First-principles data

## Na₂HOCl (space group P2₁/m)
OFR2 results
unit cell volume (10 atoms): 146.0 Å³

## Na2BaNBr (space group P4/mmm)
MACE-MPA-0 (machine-learned potential) results
unit cell volume (5 atoms): 133.1 Å³

## BaSrHfZrO₆ (space group P4₂/m)
MACE-MPA-0 (machine-learned potential) results
unit cell volume: 294.1 Å³
number of formula units Z: 2

## InGa2AlN2P2 (space group P1)
MACE-MPA-0 (machine-learned potential) results
unit cell volume: 265.5 Å³
number of atoms in the cell: 16
volume per atom: 16.59 Å³

## GaAlAsBi (space group P3m1)
DFT (LDA) results
unit cell volume (8 atoms): 213.7 Å³

## Sc2NbN3 (space group P-3m1)
DFT (r2SCAN) results
unit cell volume (6 atoms): 66.12 Å³

## 1T-TaSe₂
r2SCAN+D4 results
unit cell volume: 67.38 Å³
number of formula units Z: 1

## Pb₂ZnWO₆ (space group C2)
DFT (r2SCAN) results
unit cell volume: 278.4 Å³
number of atoms in the cell: 20

## zinc-blende GaSb (space group F-43m)
PET-MAD-S 1.6+D3(BJ) (machine-learned potential) results
unit cell volume: 227.3 Å³
number of atoms in the cell: 8

## MnVTe₄ (space group P6̄m2)
rev-vdW-DF2 results
unit cell volume (Z = 1): 149.9 Å³

## Ra₄ZrTi₃O₁₂ (space group I4mm)
hybrid DFT (HSE06) results
unit cell volume: 559.6 Å³
number of atoms in the cell: 40
volume per atom: 13.99 Å³

## chalcopyrite CuInS₂
DFT (LDA) results
unit cell volume (16 atoms): 322.0 Å³